First-principles data

compound	space group	method	remark	result
amorphous Ge0.25Sb0.09Te0.05Se0.61	-	r²SCAN+rVV10	a learned potential made the glass	high-frequency dielectric constant ε_∞ 7.40; static dielectric constant 11.6
Ti4Rh5Al	P4/mmm	r²SCAN	-	interband ε_2 at 0.5 eV 76; interband ε_2 at 0.75 eV 35; interband ε_2 at 1 eV 26; interband ε_2 at 1.25 eV 27; interband ε_2 at 1.5 eV 28; interband ε_2 at 2 eV 19
Nb2PtTi	P4_2/mmc	r²SCAN	-	real part of the relative permittivity at 633 nm -8.9; imaginary relative permittivity (2nk) at 633 nm 34
La4SiTe3	I4/mmm	r²SCAN+rVV10	-	real part of the relative permittivity at 633 nm 4.9; imaginary relative permittivity (2nk) at 633 nm 7.0
La3In4Ge	I4/mcm	r²SCAN with the coupling to phonons	-	linear specific heat coefficient γ_el (r2SCAN, incl. any SOC correction) 23.67 mJ/(mol K²)
Bi3O4F	C2/c	r²SCAN	-	hole mass 2° off the c-axis 1.3 m₀; hole effective mass along b 4.0 m₀; hole effective mass at 2 degrees from the direction perpendicular to the bc plane 10 m₀
GaZn3Zr2	Fmmm	r²SCAN	-	shear modulus 82.8 GPa; Young's modulus E 201 GPa; Poisson's ratio 0.22; ρ 7.28 g cm⁻³; B 118 GPa; universal anisotropy index A^U 0.19
K2OsP2Ru	P-4m2	r²SCAN+rVV10	-	exfoliation energy per unit area 14.4 meV/Å^2; energy of exfoliation 39 meV/atom; monolayer DOS at E_F 0.26 per eV per atom; monolayer work function 2.14 eV; monolayer thickness between outermost atomic centers 5.68 Å